First-principles data

Crystal; Space group; Functional; Result
Ga2AlAs3; I-4m2; MACE-MPA-0 (machine-learned potential); "cell volume V (12 atoms) 282.6 Å³; volume per atom 23.55 Å³"
Ta3VN4; P-6m2; DFT (r2SCAN); cell volume V (8 atoms) 82.13 Å³
YScAs2; R-3m; DFT (r2SCAN); "cell volume V (hexagonal axes) 271.4 Å³; number of atoms in the cell 12"
ordered In0.4Ga0.6As; R3m; DFT (PBEsol); volume of the conventional unit cell (hexagonal axes, 30 atoms) 747.3 Å³
A15 V3Al; -; DFT (r2SCAN); unit-cell volume (8 atoms) 109.4 Å³
KPu2SnCl8; P2/m; r²SCAN+U; unit cell volume (12 atoms) 386.6 Å³
Ba2MgC6O6N6; R-3; hybrid DFT (HSE06); "unit cell volume (hexagonal axes) 727.0 Å³; number of atoms in the cell 63"
Ni2MnGe; P4/mmm; DFT (r2SCAN); "unit cell volume 48.40 Å³; number of atoms in the cell 4; volume per atom 12.10 Å³"
LaScRu2O6; R3; DFT (PBEsol); "cell volume V (hexagonal axes, Z = 3) 359.3 Å³; volume per atom 11.98 Å³"
FePt6Pd; P4/mmm; DFT (LDA); "volume of the conventional unit cell 113.8 Å³; number of atoms in the cell 8; volume per atom 14.23 Å³"
Cu2HgSiS2TeSe; P1; DFT (PBEsol); "volume of the conventional unit cell 172.4 Å³; number of formula units Z 1"
Au5Sn2Ge2; C2/m; DFT (r2SCAN); "volume of the unit cell 393.5 Å³; number of atoms in the cell 18"
Ag2Ge2Sb2Se5S; Pc; DFT (r2SCAN); "volume of the unit cell (24 atoms) 607.0 Å³; volume per atom 25.29 Å³"
Mo3Ge; P6_3/mmc; MACE-MPA-0 (machine-learned potential); "cell volume 119.4 Å³; number of atoms in the cell 8"
Hf3TiN2; Amm2; MACE-MPA-0 (machine-learned potential); "unit cell volume 177.3 Å³; number of formula units Z 2"
NaTl-type LiCd; Fd-3m; AM05; "unit cell volume 289.0 Å³; number of atoms in the cell 16; volume per atom 18.06 Å³"
MnNi3Co3Pt; P4mm; PET-OMat-S (machine-learned potential); volume of the conventional unit cell (8 atoms) 94.25 Å³
La2Ag3Au; Pmm2; DFT (PBEsol); volume of the unit cell (Z = 1) 140.2 Å³
LiCu3; R-3m; DFT (r2SCAN); "unit cell volume (hexagonal axes) 138.3 Å³; number of formula units Z 3"
BaSrPdAg; F-43m; r²SCAN+rVV10; volume of the unit cell (16 atoms) 457.8 Å³
Cd2Pb2S3Se; Pmm2; DFT (r2SCAN); unit cell volume (8 atoms) 249.1 Å³
LuYIr6B4; P6/mmm; PET-OMAD-S (machine-learned potential); "unit cell volume 157.6 Å³; number of atoms in the cell 12"
wurtzite cadmium monoxide; -; DFT (r2SCAN); unit cell volume (Z = 2) 65.00 Å³
Hf3Ru2Ga; P4/mmm; DFT (PBEsol); "volume of the conventional unit cell 101.9 Å³; number of atoms in the cell 6; volume per atom 16.98 Å³"